Calculated properties

La2InSn5 [#55] by r²SCAN → Im ε_inter at ħω = 0.5 eV 111, Im ε_inter at ħω = 0.75 eV 81, Im ε_inter at ħω = 1 eV 63, Im ε_inter at ħω = 1.25 eV 40, Im ε_inter at ħω = 1.5 eV 29, Im ε_inter at ħω = 2 eV 21
Co2GaGe [P4/mmm] by r²SCAN → Im ε_inter at ħω = 0.5 eV 47, Im ε_inter at ħω = 0.75 eV 18, Im ε_inter at ħω = 1 eV 11, Im ε_inter at ħω = 1.25 eV 10, Im ε_inter at ħω = 1.5 eV 11, Im ε_inter at ħω = 2 eV 15
CaCo2Ga [#194] by r²SCAN → Im ε_inter at ħω = 3 eV 9.2, Im ε_inter at ħω = 5 eV 4.6
MgCoSi [P4/nmm] by r²SCAN → Im ε_inter at ħω = 0.5 eV 33, Im ε_inter at ħω = 0.75 eV 21, Im ε_inter at ħω = 1 eV 21, Im ε_inter at ħω = 1.25 eV 21, Im ε_inter at ħω = 1.5 eV 17, Im ε_inter at ħω = 2 eV 14
Ag4Zn5 [I4/mmm] by r²SCAN → Im ε_inter at ħω = 0.5 eV 34, Im ε_inter at ħω = 0.75 eV 18, Im ε_inter at ħω = 1 eV 11, Im ε_inter at ħω = 1.25 eV 7.2, Im ε_inter at ħω = 1.5 eV 13, Im ε_inter at ħω = 2 eV 11
Sc4CuZnAl2 [R-3m] by r²SCAN → Im ε_inter at ħω = 3 eV 11, Im ε_inter at ħω = 5 eV 8.0
CaSc2Au4Al [#166] by r²SCAN → Im ε_inter at ħω = 0.5 eV 48, Im ε_inter at ħω = 0.75 eV 57, Im ε_inter at ħω = 1 eV 54, Im ε_inter at ħω = 1.25 eV 38, Im ε_inter at ħω = 1.5 eV 24, Im ε_inter at ħω = 2 eV 17
CaPtAgAl5 [Imm2] by r²SCAN → Im ε_inter at ħω = 3 eV 16, Im ε_inter at ħω = 5 eV 4.7
Ca3CuZn3 [C2/m] by r²SCAN → Im ε_inter at ħω = 0.5 eV 99, Im ε_inter at ħω = 0.75 eV 50, Im ε_inter at ħω = 1 eV 30, Im ε_inter at ħω = 1.25 eV 21, Im ε_inter at ħω = 1.5 eV 17, Im ε_inter at ħω = 2 eV 9.4
Sc4Pt5Cu [#123] by r²SCAN → Im ε_inter at ħω = 3 eV 8.8, Im ε_inter at ħω = 5 eV 13
LaAu4As [F-43m] by r²SCAN → Im ε_inter at ħω = 3 eV 16, Im ε_inter at ħω = 5 eV 7.3
La3TlC [#221] by r²SCAN → Im ε_inter at ħω = 3 eV 8.7, Im ε_inter at ħω = 5 eV 6.0
Ni2Bi3Te [C2/m] by r²SCAN → Im ε_inter at ħω = 3 eV 17, Im ε_inter at ħω = 5 eV 7.4
La2Os2Cl [#194] by r2SCAN+rVV10 → Im ε_inter at ħω = 3 eV 10, Im ε_inter at ħω = 5 eV 8.8
PuZrAs2 [#166] by r²SCAN → Im ε_inter at ħω = 0.5 eV 25, Im ε_inter at ħω = 0.75 eV 37, Im ε_inter at ħω = 1 eV 50, Im ε_inter at ħω = 1.25 eV 28, Im ε_inter at ħω = 1.5 eV 19, Im ε_inter at ħω = 2 eV 13
Ba2Ag5GaAl4 [#38] by r²SCAN → Im ε_inter at ħω = 0.5 eV 58, Im ε_inter at ħω = 0.75 eV 45, Im ε_inter at ħω = 1 eV 27, Im ε_inter at ħω = 1.25 eV 24, Im ε_inter at ħω = 1.5 eV 28, Im ε_inter at ħω = 2 eV 21
6H perovskite NaBa3Os2O9 by r²SCAN → Im ε_inter at ħω = 0.5 eV 1.0, Im ε_inter at ħω = 0.75 eV 0.20, Im ε_inter at ħω = 1 eV 0.54, Im ε_inter at ħω = 1.25 eV 1.6, Im ε_inter at ħω = 1.5 eV 4.5, Im ε_inter at ħω = 2 eV 2.4
BaCoGa3 [Pm-3m] by r²SCAN → Im ε_inter at ħω = 3 eV 21, Im ε_inter at ħω = 5 eV 5.3
InAl2Ge2 [#164] by r²SCAN → Im ε_inter at ħω = 3 eV 23, Im ε_inter at ħω = 5 eV 5.9
TaCoRu2 [#123] by r²SCAN → Im ε_inter at ħω = 3 eV 27, Im ε_inter at ħω = 5 eV 12
ordered Sr0.5Ca0.5Sn3 [#187] by r²SCAN → Im ε_inter at ħω = 0.5 eV 69, Im ε_inter at ħω = 0.75 eV 56, Im ε_inter at ħω = 1 eV 35, Im ε_inter at ħω = 1.25 eV 31, Im ε_inter at ħω = 1.5 eV 42, Im ε_inter at ħω = 2 eV 25
CaLa2MgO [#123] by r2SCAN+rVV10 → Im ε_inter at ħω = 0.5 eV 48, Im ε_inter at ħω = 0.75 eV 28, Im ε_inter at ħω = 1 eV 19, Im ε_inter at ħω = 1.25 eV 23, Im ε_inter at ħω = 1.5 eV 21, Im ε_inter at ħω = 2 eV 13
Rh3ZnC [#221] by r²SCAN → Im ε_inter at ħω = 3 eV 14, Im ε_inter at ħω = 5 eV 10
ZrMoFe4 [#216] by r²SCAN → Im ε_inter at ħω = 0.5 eV 35, Im ε_inter at ħω = 0.75 eV 60, Im ε_inter at ħω = 1 eV 69, Im ε_inter at ħω = 1.25 eV 43, Im ε_inter at ħω = 1.5 eV 34, Im ε_inter at ħω = 2 eV 28
SrCu2Sb2 [#12] by r²SCAN → Im ε_inter at ħω = 3 eV 13, Im ε_inter at ħω = 5 eV 7.7
Sc6GeSb2Te3 [#12] by r²SCAN → Im ε_inter at ħω = 3 eV 11, Im ε_inter at ħω = 5 eV 7.6
Cu10Sn3 [#176] by r²SCAN → Im ε_inter at ħω = 3 eV 14, Im ε_inter at ħω = 5 eV 7.1
CaRuGa5 [#123] by r²SCAN → Im ε_inter at ħω = 3 eV 15, Im ε_inter at ħω = 5 eV 6.4
Mn3Ga [#99] by r²SCAN → Im ε_inter at ħω = 3 eV 12, Im ε_inter at ħω = 5 eV 7.9
Ti3Cu4 [I4/mmm] by r²SCAN → Im ε_inter at ħω = 3 eV 13, Im ε_inter at ħω = 5 eV 9.7
LaYRh2In4 [#38] by r²SCAN → Im ε_inter at ħω = 0.5 eV 68, Im ε_inter at ħω = 0.75 eV 42, Im ε_inter at ħω = 1 eV 21, Im ε_inter at ħω = 1.25 eV 19, Im ε_inter at ħω = 1.5 eV 18, Im ε_inter at ħω = 2 eV 18
Mg4FeRh5 [#123] by r²SCAN → Im ε_inter at ħω = 3 eV 12, Im ε_inter at ħω = 5 eV 5.5